According to r2SCAN+rVV10, Pm-3m LaCd(110) on P63/mmc InSe(0001), fit 2 has a minimum interfacial distance of 2.67 Å and an interfacial dipole shift of -1.72 eV.
At the r2SCAN+rVV10 level, rock-salt HoS(100) on triclinic HfZrO4(101) [baddeleyite (-101)] shows a minimum interfacial distance of 2.16 Å and an interfacial dipole shift of -0.235 eV.
According to r2SCAN+rVV10, I4/mcm Ta2Ni(101) on Fm-3m CaS(100) has a minimum interfacial distance of 2.43 Å and an interfacial dipole shift of 2.06 eV.
According to r2SCAN+rVV10, monoclinic ZnSiO3(100) on monoclinic ZrS3(001) has a minimum interfacial distance of 2.48 Å.
According to r2SCAN+rVV10, Fm-3m Rh(110) on R-3m B6P(01-12) has a minimum interfacial distance of 1.96 Å and an interfacial dipole shift of -0.306 eV.
According to r2SCAN+rVV10, Cmcm ZrSi2(010) on I4/mmm Ba3In2O6(001) has a minimum interfacial distance of 1.88 Å.
According to r2SCAN+rVV10, orthorhombic ScGe2(010) on cubic CeO2(110) has a minimum interfacial distance of 1.98 Å and an interfacial dipole shift of -0.533 eV.
At the r2SCAN+rVV10 level, Fd-3m MgSc2S4(100) on I4/mmm Ba2HfS4(001) shows a minimum interfacial distance of 2.44 Å.
At the r2SCAN+rVV10 level, hexagonal Nb2AlC(0001) on tetragonal Cu2ZnGeSe4(101) shows a minimum interfacial distance of 2.51 Å and an interfacial dipole shift of -0.03 eV.
At the r2SCAN+rVV10 level, fcc Pt(100) on tetragonal ThOTe(001) shows a minimum interfacial distance of 2.48 Å and an interfacial dipole shift of 0.953 eV.
At the r2SCAN+rVV10 level, Fm-3m La(111) on P21/c ZrO2(110) shows a minimum interfacial distance of 2.43 Å and an interfacial dipole shift of 1.15 eV.
According to r2SCAN+rVV10, bcc V(110) on tetragonal AgLaOS(102) has a minimum interfacial distance of 1.98 Å and an interfacial dipole shift of 1.59 eV.